Calculated properties

We ran r2SCAN+U+V on Ag1 Cl6 Cs2 Hg1 (No. 139) (element: Ag) and found that its average U value from linear response theory with r²SCAN is 7.19 eV and its mean extended Hubbard parameter V for metal–ligand pairs (r2SCAN, linear response) is 0.74 eV.